crystal & symmetry & system & functional & remark & effective mass of electrons [m_e] \\
\hline
AgVF5 & C2/c & - & r²SCAN+U & - & 33.00 \\
Ba$_5$Ti$_2$As$_6$ & Pbam, No. 55 & - & r²SCAN+rVV10 & - & 1.20 \\
Cs$_3$RhClF$_5$ & Cm, No. 8 & - & r2SCAN & doubtful & 4.18 \\
KNaPrTaO$_5$ & P4/nmm, No. 129 & - & r2SCAN & - & 0.91 \\
C$_5$FeS$_5$ & C2/c, No. 15 & at a pressure of 4 GPa & r²SCAN+rVV10 & doubtful: two programs disagree under rVV10 & 4.13 \\
Sr6Bi2AsN & P21/c & - & r²SCAN+rVV10 & - & 0.13 \\
Ca$_3$Ge$_2$P$_4$ & P2$_1$/c, No. 14 & - & r2SCAN & - & 0.61 \\
K$_6$Tl$_2$Sb$_3$ & C2/c, No. 15 & - & r²SCAN+rVV10 & - & 1.70 \\
Rb$_2$Na$_2$TeS & P4mm, No. 99 & - & r²SCAN+rVV10 & - & 0.28 \\
KBeGaBr4 & P21/m & - & r²SCAN+rVV10 & - & 1.30 \\
CaAsO$_2$I & P2$_1$/m, No. 11 & - & r2SCAN & - & 0.83 \\
CaSn3Se4 & Pm & - & r²SCAN+rVV10 & - & 0.20 \\
pyroxene-type BiGaO$_3$ & - & - & r2SCAN & - & 0.37 \\
BaCeAgSe2S & Cmcm & - & r²SCAN+rVV10 & - & 0.87 \\
Na$_2$SrNpBr$_8$ & P2/m, No. 10 & - & r²SCAN+rVV10 & - & 22.00 \\
ZrSn$_2$S$_2$Se$_4$ & P3m1, No. 156 & - & LDA & - & 0.47 \\
Cs$_3$(AsF$_6$)F & P4/mbm, No. 127 & - & r2SCAN & - & 29.00 \\
Pd$_3$Nb$_2$O$_8$ & P-1, No. 2 & - & rVV10 & - & 1.68 \\
Cd$_3$SnSe$_4$ & I-42m, No. 121 & - & HSEsol & doubtful & 0.31 \\
MgAgCl$_3$ & R-3, No. 148 & - & PBEsol & - & 0.32 \\
Ba$_2$HfS$_2$Se$_2$ & I4/mmm, No. 139 & - & r2SCAN & doubtful & 0.28 \\
Ag$_5$CuF$_8$ & I-4, No. 82 & - & r2SCAN & - & 13.00 \\
aluminum orthovanadate & P-1, No. 2 & - & r2SCAN & - & 36.00 \\
CaAl$_2$Te$_4$ & I422, No. 97 & - & LMBJ & - & 0.32 \\
CsRbAuP & P2$_1$/m, No. 11 & - & r²SCAN+rVV10 & - & 0.38 \\
AgCuAl2S4 & I-42m & - & WC & - & 0.21 \\
Rb$_3$MnF$_7$ & P4/mbm, No. 127 & - & r²SCAN+U & - & 26.00 \\
KNa$_2$YCl$_6$ & R-3, No. 148 & - & HSE06 & - & 0.48 \\
AuCNS & R3m, No. 160 & - & HLE17 & - & 0.66 \\
NaSnF$_5$ & C2/c, No. 15 & - & r2SCAN & - & 0.73 \\
MgHg$_4$S$_5$ & I-4m2, No. 119 & - & r²SCAN+rVV10 & - & 0.08 \\
ScAlCl$_6$ & C2, No. 5 & - & r²SCAN+rVV10 & - & 6.10 \\